Simulation summary

1. NbMn (Pm-3m): PBEsol+DMFT Sommerfeld coefficient 1.910 mJ/(mol K²)
2. Ta4NbSe4 (I4/m): PBEsol+DMFT Sommerfeld coefficient 12.303 mJ/(mol K²)
3. AgNi7 (Fm-3m, No. 225): PBEsol+DMFT Sommerfeld coefficient 173.12 mJ/(mol K²)
4. V2CuS6 (C2/m, No. 12): PBEsol+DMFT Sommerfeld coefficient 8.334 mJ/(mol K²)
5. PdNiY2As2 (Pmc2_1, No. 26): PBEsol+DMFT Sommerfeld coefficient 4.056 mJ/(mol K²)
6. Al2PdIr2FeTi2 (P-4m2, No. 115): PBEsol+DMFT Sommerfeld coefficient 20.016 mJ/(mol K²)
7. Cu6Co (R-3, No. 148): PBEsol+DMFT Sommerfeld coefficient 34.391 mJ/(mol K²)
8. Ga2Co2LaB (P4/mmm, No. 123), +2.25% shear strain between [100] and [001]: PBEsol+DMFT Sommerfeld coefficient 31.584 mJ/(mol K²)
9. V2TaC2 (R-3m, No. 166), +0.8% biaxial strain in the (11-20) plane: PBEsol+DMFT Sommerfeld coefficient 7.935 mJ/(mol K²)
10. NiTaAs (P6_3/mmc, No. 194): PBEsol+DMFT Sommerfeld coefficient 3.192 mJ/(mol K²)
11. Al3NiLu3Ge2 (P-62m, No. 189), on the lattice of Y3NiAl3Ge2: PBEsol+DMFT Sommerfeld coefficient 9.342 mJ/(mol K²)
12. Ti2Ge (I4/mcm): PBEsol+DMFT Sommerfeld coefficient 4.548 mJ/(mol K²)
13. AuPt4, (101)-oriented film, about 10 Å thick ({531} on the underlying cubic axes), with Pd for the outermost Pt: PBEsol+DMFT Sommerfeld coefficient 16.900 mJ/(mol K²)
14. VWGe2Si2 (Amm2, No. 38): PBEsol+DMFT Sommerfeld coefficient 5.634 mJ/(mol K²)
15. WRu3Al2 (P4/mmm), +2% biaxial strain in the (100) plane, other dimensions held: PBEsol+DMFT Sommerfeld coefficient 8.232 mJ/(mol K²)
16. ScBi3Ru2O9 (C2/m), at 10 GPa: PBEsol+DMFT Sommerfeld coefficient 43.44 mJ/(mol K²)
17. Sn2AgNi3Sb (Cm, No. 8), (010) slab, 4.1 Å film: PBEsol+DMFT Sommerfeld coefficient 11.704 mJ/(mol K²)
18. Pt2PdPbO6 (Cmmm, No. 65): PBEsol+DMFT Sommerfeld coefficient 7.90 mJ/(mol K²)
19. WTi2 (I4/mmm, No. 139): PBEsol+DMFT Sommerfeld coefficient 14.721 mJ/(mol K²)
20. AlTiSc2N (P4/mmm, No. 123): PBEsol+DMFT Sommerfeld coefficient 8.990 mJ/(mol K²)
21. VNb2Zr2N5 (P3m1, No. 156): PBEsol+DMFT Sommerfeld coefficient 10.98 mJ/(mol K²)
22. Al3NiW2 (R-3m, No. 166): PBEsol+DMFT Sommerfeld coefficient 6.432 mJ/(mol K²)
23. GaFeMnV (P4_222, No. 93): PBEsol+DMFT Sommerfeld coefficient 19.576 mJ/(mol K²)
24. Heusler TiRu2Al (Fm-3m): PBEsol+DMFT Sommerfeld coefficient 9.828 mJ/(mol K²)